Simulation summary

crystal	space group	functional	lowest zone-centre optic mode frequency (negative when imaginary) [cm^-1]
FrRbK2OBr2	I4mm, #107	PET-MAD-S 1.6 (machine-learned potential)	35.65